Calculated properties

Pd3In2S2 (space group R-3m) by DFT-r2SCAN (remark: metallic, and in good metals electrons carry most of the heat) -> electronic thermal conductivity from the Wiedemann–Franz law at room temperature 12 W/mK, bulk/shear modulus ratio 3.00, P-wave velocity V_P 3.84 km/s, shear wave velocity 1.84 km/s, mean sound velocity v_m 2.07 km/s, characteristic Debye temperature Θ 232 K, minimum lattice thermal conductivity κ_min 0.59 W/mK
o-MAX AlMo2ScC2 by DFT-r2SCAN (remark: metallic, and in good metals electrons carry most of the heat) -> electronic thermal conductivity from the Wiedemann–Franz law at room temperature 8.9 W/mK, bulk/shear modulus ratio 2.25, P-wave velocity V_P 7.24 km/s, shear wave velocity 3.82 km/s, mean sound velocity v_m 4.27 km/s, characteristic Debye temperature Θ 545 K, minimum lattice thermal conductivity κ_min 1.5 W/mK
Al4PdSi (space group R-3m) by DFT-r2SCAN (remark: metallic, and in good metals electrons carry most of the heat) -> electronic thermal conductivity from the Wiedemann–Franz law at room temperature 50 W/mK, bulk/shear modulus ratio 2.67, P-wave velocity V_P 6.23 km/s, shear wave velocity 3.11 km/s, mean sound velocity v_m 3.49 km/s, characteristic Debye temperature Θ 401 K, minimum lattice thermal conductivity κ_min 1.0 W/mK
Heusler GaMnCo2, calculated at 300 K by DFT-r2SCAN (remark: metallic, and in good metals electrons carry most of the heat; the lattice part leaves out scattering by electrons, so may be too high) -> electronic thermal conductivity at room temperature from the Wiedemann–Franz law (PBEsol) 26 W/mK, κ_lat 33 W/mK, monoisotopic lattice thermal conductivity 34 W/mK, κ_lat (grain size 100 nm) 24 W/mK, lattice thermal diffusivity α_L 10 mm²/s, isochoric heat capacity Cv 3.30 MJ/(m³ K), heat-capacity-weighted anharmonic linewidth-to-frequency ratio in percent 0.41
PdY (space group Pnma) by DFT-r2SCAN (remark: metallic, and in good metals electrons carry most of the heat) -> electronic thermal conductivity from the Wiedemann–Franz law at room temperature 27 W/mK, bulk/shear modulus ratio 3.20, P-wave velocity V_P 4.17 km/s, shear wave velocity 1.96 km/s, mean sound velocity v_m 2.21 km/s, characteristic Debye temperature Θ 234 K, minimum lattice thermal conductivity κ_min 0.57 W/mK
Mo7Nb (space group P4/mmm) by DFT-r2SCAN (remark: metallic, and in good metals electrons carry most of the heat) -> electronic thermal conductivity from the Wiedemann–Franz law at room temperature 110 W/mK, bulk/shear modulus ratio 2.19, P-wave velocity V_P 6.47 km/s, shear wave velocity 3.45 km/s, mean sound velocity v_m 3.85 km/s, characteristic Debye temperature Θ 456 K, minimum lattice thermal conductivity κ_min 1.2 W/mK
RhThSi3 (space group I4mm) by DFT-r2SCAN (remark: metallic, and in good metals electrons carry most of the heat) -> electronic thermal conductivity from the Wiedemann–Franz law at room temperature 24 W/mK, bulk/shear modulus ratio 2.10, P-wave velocity V_P 5.36 km/s, shear wave velocity 2.89 km/s, mean sound velocity v_m 3.23 km/s, characteristic Debye temperature Θ 370 K, minimum lattice thermal conductivity κ_min 0.92 W/mK
CuNb2 (space group P4/nmm) by DFT-r2SCAN (remark: metallic, and in good metals electrons carry most of the heat) -> electronic thermal conductivity from the Wiedemann–Franz law at room temperature 28 W/mK, bulk/shear modulus ratio 4.43, P-wave velocity V_P 5.14 km/s, shear wave velocity 2.14 km/s, mean sound velocity v_m 2.42 km/s, characteristic Debye temperature Θ 286 K, minimum lattice thermal conductivity κ_min 0.82 W/mK
Ti4SnC2P (space group P-6m2) by DFT-r2SCAN (remark: metallic, and in good metals electrons carry most of the heat) -> electronic thermal conductivity from the Wiedemann–Franz law at room temperature 37 W/mK, bulk/shear modulus ratio 1.42, P-wave velocity V_P 7.62 km/s, shear wave velocity 4.59 km/s, mean sound velocity v_m 5.08 km/s, characteristic Debye temperature Θ 631 K, minimum lattice thermal conductivity κ_min 1.6 W/mK